| Compound | Symmetry | Theory | Remark | Result |
|---|---|---|---|---|
| cotunnite-type calcium hydride | Pnma | r2SCAN meta-GGA | - | volume of the unit cell (Z = 4) 142.1 Å³ |
| BiSnMgBa | I4/mmm | r²SCAN+rVV10 | - | conventional cell volume 534.6 Å³; number of atoms in the cell 16 |
| CsY2TlTe4 | P-6m2 | r2SCAN meta-GGA | - | cell volume 298.9 Å³; number of formula units Z 1; volume per atom 37.36 Å³ |
| potassium ozonide | P2₁ | HSE06 hybrid DFT | - | cell volume V (8 atoms) 127.7 Å³; volume per atom 15.96 Å³ |
| rock-salt calcium telluride | Fm-3m | SG4 | - | unit-cell volume 249.2 Å³; number of formula units Z 4 |
| MoGd₂O₅ | C2/m | r2SCAN meta-GGA | - | cell volume V 1311 Å³; number of atoms in the cell 96 |
| Zr₄CO₃ | P2/m | MACE-MPA-0 (machine-learned potential) | doubtful: it relaxed to a cell whose proportions differ from the given one's by over 8% | volume of the conventional unit cell 102.0 Å³; number of formula units Z 1 |
| Nb₃EuS₆ | P6₃22 | r2SCAN meta-GGA | - | cell volume (20 atoms) 430.0 Å³; volume per atom 21.50 Å³ |
| CoMnO2F2 | Cmmm | r²SCAN+rVV10 | not the ground state | unit-cell volume 126.0 Å³; number of formula units Z 2 |
| GaYBa₂Te₅ | Cmc2₁ | r²SCANh | - | cell volume V 1305 Å³; number of atoms in the cell 36 |
| Be₂PbSnSeTe₃ | Pm | r²SCAN50+SOC | - | cell volume 223.5 Å³; number of atoms in the cell 8 |
| CaK₂Br₄ | I4/mmm | r2SCAN meta-GGA | - | volume of the conventional unit cell 527.5 Å³; number of atoms in the cell 14 |
| Cd3SeTe2 | I-4m2 | MACE-MPA-0+D3(BJ) (machine-learned potential) | - | volume of the unit cell (12 atoms) 394.9 Å³; volume per atom 32.91 Å³ |
| In₅AlRb₄ | I4mm | DFT (PBEsol) | - | unit cell volume 719.9 Å³; number of formula units Z 2 |
| CrInF₄ | P-43m | CHGNet 0.3.0 (machine-learned potential) | - | volume of the unit cell (6 atoms) 114.0 Å³; volume per atom 19.00 Å³ |
| Au₂RhSc | I4/mmm | r2SCAN meta-GGA | - | unit cell volume (8 atoms) 133.1 Å³ |
| Se2Br2 | Aea2 | r²SCAN+rVV10 | - | cell volume 511.7 Å³; number of atoms in the cell 16; volume per atom 31.98 Å³ |
| Ca2RhSn2 | C2/m | r2SCAN meta-GGA | - | cell volume (20 atoms) 509.6 Å³ |
| SnZrS₃Se | Cm | HSE06+D3 | - | cell volume (Z = 2) 293.1 Å³; volume per atom 24.42 Å³ |
| PtAgGa6 | P-6m2 | DFT (PBEsol) | - | unit-cell volume (Z = 1) 135.9 Å³; volume per atom 16.99 Å³ |
| BiPb₂I | R-3m | DFT (PBEsol) | - | volume of the conventional unit cell (hexagonal axes) 429.1 Å³; number of formula units Z 3 |
| FeP₃N₆ | Fdd2 | r²SCAN+rVV10 | - | conventional cell volume (Z = 8) 884.0 Å³ |
| rhombohedral CsGeCl3 | R3m | PET-OMat-S (machine-learned potential) | - | volume of the unit cell (hexagonal axes) 511.0 Å³; number of formula units Z 3 |
| CdRb₆O₄ | P6₃mc | r²SCAN+rVV10 | - | unit cell volume 481.8 Å³; number of formula units Z 2 |
| TlTi₂N | R3m | DFT (PBEsol) | - | cell volume (hexagonal axes, Z = 3) 173.1 Å³ |
| Cs3Ag2AuCl6 | C2/m | DFT-LDA | - | cell volume V (Z = 2) 1037 Å³; volume per atom 43.20 Å³ |
| Lu₄S₄TeSe | C2/m | r2SCAN meta-GGA | - | cell volume V (20 atoms) 538.3 Å³ |
| CdLi₂SiSe₄ | I-42m | HSE06+D3 | - | unit cell volume (Z = 2) 359.4 Å³ |
| CdCa₃O₄ | Pmmm | r²SCAN+D3(BJ)-ATM | - | unit cell volume (Z = 1) 107.4 Å³ |
| TaHf₂C₃ | I4/mmm | r2SCAN meta-GGA | - | unit-cell volume (Z = 2) 143.6 Å³ |
| AgCuZr2S4 | C2/m | r2SCAN meta-GGA | - | unit cell volume 290.4 Å³; number of formula units Z 2 |
| Al₃PAs₂ | P3m1 | GFN1-xTB (tight binding) | - | unit cell volume (Z = 1) 129.1 Å³ |